Calculated properties

r2SCAN meta-GGA run on Li2Ga2GeS6 (space group Fdd2), at 300 K finished: median MFP of heat-carrying phonons = 18 nm, median heat-carrier speed = 2.1 km s⁻¹, median relaxation time of heat-carrying phonons = 7.7 ps
r2SCAN+U and HSE06 run on CaLaMnSnO6 (space group P1) (remark: signs depend on the cell's orientation) finished: piezoelectric tensor component e11 = -0.05 C m⁻², piezoelectric tensor component e12 = 0.30 C m⁻², piezoelectric tensor component e13 = 0.19 C m⁻², piezoelectric tensor component e14 = -0.02 C m⁻², piezoelectric tensor component e15 = -0.10 C m⁻², piezoelectric tensor component e16 = 0.00 C m⁻²
r2SCAN+rVV10 run on AlB2-type YSi2(10-10) deposited on NdS(100) finished: work of separation per unit area = 1.45 J m-2, shortest film–substrate distance = 3.06 Å, contact potential across the interface = 2.12 eV
r2SCAN meta-GGA run on YFe3Co2 (space group P6/mmm) finished: absorption cross section per unit volume of a small sphere in water from 400 to 700 nm = 14 μm²/μm³, absorption cross section per unit volume of a small sphere in water from 700 to 1350 nm = 5.3 μm²/μm³
r2SCAN with HSE06 band edges run on thortveitite-type Sc2Ge2O7 (space group C2/m), Fe substituting for Sc (Fe(Sc)) (remark: further charges may be stable; The perfect crystal gains by a distortion that a defect or a carrier set off in another calculation, so it is probably unstable at 0 K, and these numbers are for the undistorted form) finished: zero-phonon energy for hole capture at a centre of charge -1 = 3.97 eV, relaxation energy for hole capture in charge state -1 = 1.02 eV, ⟨ħω⟩ (h⁺ capture, initial q = -1) = 70 meV, lower bound on the Huang–Rhys factor S for hole capture in charge state -1 = 14.5, crossing-point barrier for nonradiative multiphonon hole capture by the center in charge state -1 = 2.14 eV, vertical emission energy for radiative hole capture by the -1 state = 2.95 eV
r2SCAN+rVV10 run on Rh(110) deposited on InS(100) finished: shortest film–substrate distance = 2.30 Å, interfacial dipole = -1.54 eV
r2SCAN+rVV10 with HSE06 band edges run on Pnma MoO3(100) on Pa-3 SrN2O6(100) finished: valence band offset of MoO3 with respect to SrN2O6 = -0.617 eV, conduction band offset of MoO3 with respect to SrN2O6 = -3.19 eV
HSE06 hybrid DFT run on Ga4GeSb2Te (space group I-42m) finished: minimum direct CB1–CB2 splitting near the CBM (HSE06, up to 5 eV) = 0.43 eV